R-manganese dioxide (MnO2) was studied in r²SCAN+U, where its vib. entropy (50 K) equals 0.9 J/(mol K), its vib. entropy (100 K) equals 5.4 J/(mol K), its vib. entropy (200 K) equals 21.3 J/(mol K), its vib. entropy (298 K) equals 38.7 J/(mol K), its vib. entropy (600 K) equals 80.7 J/(mol K) and its vib. entropy (1000 K) equals 116.4 J/(mol K). Measurements on MnO2 (phase not stated) find a standard entropy of 53.14 J/(mol K) (298 K).
Y₃Au₄Ga₂ (space group C2/m) was studied in r²SCAN, where its energy above the convex hull equals 30 meV per atom, its atomisation energy per atom equals 4.42 eV per atom, its electronic DOS g(E_F) equals 0.46 per eV per atom, its Sommerfeld parameter γ from the bare DOS at E_F equals 9.81 mJ/(mol K²), its mass density equals 10.51 g cm⁻³ and its energy of formation including the spin-orbit interaction equals -0.921 eV per atom.
Within r²SCAN+U, CoSnTeO₆ (space group P3̄1c) is found to have a vib. entropy (50 K) of 9.0 J/(mol K), a vib. entropy (100 K) of 36.9 J/(mol K), a vib. entropy (200 K) of 100.8 J/(mol K), a vib. entropy (298 K) of 158.4 J/(mol K), a vib. entropy (600 K) of 290.7 J/(mol K) and a vib. entropy (1000 K) of 398.7 J/(mol K).
LaIrB (space group Cmce) was studied in r²SCAN, where its energy above the convex hull equals 25 meV per atom, its atomisation energy per atom equals 6.50 eV per atom, its electronic DOS g(E_F) equals 0.45 per eV per atom, its Sommerfeld parameter γ from the bare DOS at E_F equals 3.18 mJ/(mol K²), its mass density equals 9.92 g cm⁻³ and its energy of formation including the spin-orbit interaction equals -0.755 eV per atom.
W₂VMoS₂Te₅Se (space group P1) was studied in PBEsol+DMFT (remark: doubtful: the k-mesh, or the interpolation on it, may be too coarse), where its electronic specific-heat coefficient γ equals 20.75 mJ/(mol K²).
Within r²SCAN, Sn3Ge (space group P-4m2) is found to have a vib. entropy (50 K) of 27.6 J/(mol K), a vib. entropy (100 K) of 66.8 J/(mol K), a vib. entropy (200 K) of 124.0 J/(mol K), a vib. entropy (298 K) of 161.6 J/(mol K), a vib. entropy (600 K) of 229.6 J/(mol K) and a vib. entropy (1000 K) of 280.4 J/(mol K).
Within r²SCAN, YScTeO₆ (space group P3̄1c) is found to have a constant-volume heat capacity at 50 K of 20.7 J/(mol K), a constant-volume heat capacity at 100 K of 61.2 J/(mol K), a constant-volume heat capacity at 200 K of 127.8 J/(mol K), a constant-volume heat capacity at 298 K of 166.5 J/(mol K), a constant-volume heat capacity at 600 K of 206.1 J/(mol K) and a constant-volume heat capacity at 1000 K of 217.8 J/(mol K).
Within PET-OMAD-S (machine-learned potential), Ca₃NF₃ (space group Pm3̄m) is found to have a lowest zone-center optical phonon frequency (negative if imaginary) of 147.5 cm-1, a mean linear expansion coefficient α at room temperature of 13.01 ppm/°C, a heat-capacity-weighted average of the mode Grüneisen parameters at room temperature of 1.320, a constant-pressure heat capacity at room temperature of 154.56 J/(mol K) and a standard entropy at 298.15 K of 167.16 J/(mol K).
Mg₃RhAg₂ (space group P4/mmm) was studied in r²SCAN, where its energy above the convex hull equals 1 meV per atom, its atomisation energy per atom equals 3.04 eV per atom, its electronic DOS g(E_F) equals 0.28 per eV per atom, its Sommerfeld parameter γ from the bare DOS at E_F equals 3.96 mJ/(mol K²) and its mass density equals 6.41 g cm⁻³.
K6MnSe4 (space group P63mc) was studied in r²SCAN+rVV10, where its vib. entropy (50 K) equals 70 J/(mol K), its vib. entropy (100 K) equals 191 J/(mol K), its vib. entropy (200 K) equals 358 J/(mol K), its vib. entropy (298 K) equals 462 J/(mol K), its vib. entropy (600 K) equals 651 J/(mol K) and its vib. entropy (1000 K) equals 791 J/(mol K).
Th₂Pd₂In (space group P4/mbm) was studied in r²SCAN, where its energy above the convex hull equals 0.0 meV per atom, its atomisation energy per atom equals 5.34 eV per atom, its electronic DOS g(E_F) equals 0.70 per eV per atom, its Sommerfeld parameter γ from the bare DOS at E_F equals 8.25 mJ/(mol K²), its mass density equals 10.94 g cm⁻³ and its energy of formation including the spin-orbit interaction equals -0.858 eV per atom.
Within r²SCAN+DMFT at 600 K with a fixed double counting, ZrCoGe₂ (space group P4/nmm) is found to have a relative DMFT spectral weight of the magnetic ions at the poorer gap edge (taken as 0 for no gap or a gap set by a wide band) of 0.00 % and an electronic heat capacity coefficient by DMFT of 5.2 mJ/(mol K²).